First-principles data

formula & space group & case & functional & remark & result \\
\hline
D022 TaPd3 & I4/mmm & Sn substituting for Pd (site 2 of 2), 1 in 27 & DFT-LDA & doubtful: it includes the strain energy of another functional's geometry & substitution energy 1.29 eV \\
HfCuAl & Imma, No. 74 & - & r2SCAN meta-GGA & - & total magnetic moment per atom 0.31 μB/atom \\
KAgCu2Te2 & C2/m & - & r2SCAN+rVV10 & - & distance to the convex hull 15 meV/atom; atomisation energy per atom 3.30 eV atom⁻¹; mass per unit volume 6.07 g/cm3; formation energy with SOC -0.397 eV atom⁻¹ \\
SrCu$_2$Te$_2$ & I4/mmm, No. 139 & - & PET-MAD-S 1.6+D3(BJ) (machine-learned potential) & doubtful: the cell is unstable against strain in DFT & VRH shear modulus G 14.62 GPa; VRH-averaged elastic modulus E 40.21 GPa; elastic tensor component C$_{11}$ 112.5 GPa; elastic tensor component C$_{12}$ 16.72 GPa; elastic tensor component C$_{13}$ 32.43 GPa; elastic tensor component C$_{33}$ 94.35 GPa \\